Computed values

Mg2WFe in Cmcm by r2SCAN meta-GGA → conventional cell volume 275.4 Å³, number of formula units Z 4
monoclinic Mg2FeB6 in C2/m by MACE-MPA-0 (machine-learned potential) → cell volume V 158.6 Å³, number of formula units Z 2
tetragonal Li4NiHgSn2 in P-4m2 by r2SCAN meta-GGA → cell volume V (8 atoms) 132.5 Å³, volume per atom 16.56 Å³
tetragonal CeSeCl in P4/nmm by r2SCAN meta-GGA → volume of the conventional unit cell 148.2 Å³, number of atoms in the cell 6
orthorhombic ordered W0.5Mo0.5NiIr in Pmma by r2SCAN meta-GGA → unit-cell volume (12 atoms) 161.3 Å³
B2 ScPt in Pm-3m by r2SCAN meta-GGA → unit cell volume (Z = 1) 35.53 Å³
monoclinic K2Ce3S6 in C2/m by r2SCAN+rVV10 → unit-cell volume (22 atoms) 655.2 Å³, volume per atom 29.78 Å³
Cu3Ag2Al4 in Imm2 by PET-OMat-S (machine-learned potential) → unit-cell volume 265.1 Å³, number of atoms in the cell 18
hexagonal VMoN2 in P-6m2 by TM → cell volume V (4 atoms) 37.38 Å³, volume per atom 9.345 Å³
triclinic Si2Te3I2 in P-1 by r2SCAN+D4 → cell volume V (14 atoms) 535.4 Å³
tetragonal Nb6WBi in P4/nmm by r2SCAN meta-GGA → conventional cell volume 311.0 Å³, number of atoms in the cell 16
cubic BaSrAl4 in F-43m by DFT (PBEsol) → cell volume 571.3 Å³, number of formula units Z 4, volume per atom 23.81 Å³
Sn2GeSi in Pm by PET-OMAD-S (machine-learned potential) → volume of the unit cell (16 atoms) 441.2 Å³, volume per atom 27.58 Å³
Rb2AgRhH6 in P-3m1 by DFT (PBEsol) → cell volume 160.0 Å³, number of atoms in the cell 10
TiLi in P4/nmm by optB88-vdW → unit-cell volume (4 atoms) 73.21 Å³, volume per atom 18.30 Å³
delafossite silver aluminium oxide in R-3m by r2SCAN meta-GGA → unit cell volume (hexagonal axes, Z = 3) 131.9 Å³